Simulation summary

| Formula | Space group | System | Method | Result |
|---|---|---|---|---|
| aluminum orthotantalate (AlTaO₄) | I4₁md, No. 109 | - | DFT-r2SCAN | dimensionless Fröhlich coupling strength for electrons 3.19; electron polaron binding energy 276 meV; polaronic electron mass 3.0 m_e; hole Fröhlich parameter αh 3.45; hole polaron stabilization energy 302 meV; hole polaron effective mass 3.8 m_e |
| calcium metaniobate (CaNb₂O₆) | Pbam, No. 55 | holes | r2SCAN + spin-orbit coupling | maximum PF/τ at 300 K 11 ×10¹⁰ W/(m K² s); maximum PF/τ at 600 K 25 ×10¹⁰ W/(m K² s); maximum PF/τ at 900 K 36 ×10¹⁰ W/(m K² s) |